First-principles data

V3Se4 (C2/m); r2SCAN meta-GGA; mean Bader charge (V): 1.33 e; mean Bader charge (Se): -1.00 e
Cs2AuIF8 (#71); r2SCAN meta-GGA; mean Bader charge (Cs): 0.95 e; mean Bader charge (Au): 1.53 e; mean Bader charge (I): 1.91 e; mean Bader charge (F): -0.67 e